La3Y3TaNbO14 (P1) | DFT-PBEsol | volume of the unit cell (22 atoms): 301.9 Å³
CSi5 (I-4m2) | GFN1-xTB (tight binding) | cell volume V: 214.3 Å³ | number of atoms in the cell: 12
ZrTaC2 (P-3m1) | HSEsol | unit-cell volume: 140.4 Å³ | number of formula units Z: 3 | volume per atom: 11.70 Å³
Ti2NbTaSi8 (#25) | PET-OMat-S (machine-learned potential) | unit-cell volume: 176.8 Å³ | number of formula units Z: 1 | volume per atom: 14.73 Å³
ilmenite-type NaNbO3 (R-3) | vdW-DF-cx | unit cell volume (hexagonal axes, 30 atoms): 390.7 Å³ | volume per atom: 13.02 Å³
InAg7O4 (#10) | DFT-PBE | unit cell volume: 230.2 Å³ | number of atoms in the cell: 12 | volume per atom: 19.18 Å³
LiAgTa2O6 (#146) | DFT-PBEsol | unit cell volume (hexagonal axes, Z = 3): 342.4 Å³
Tl2CeP2S7 (P21/c) | MS2 | unit-cell volume (Z = 4): 1259 Å³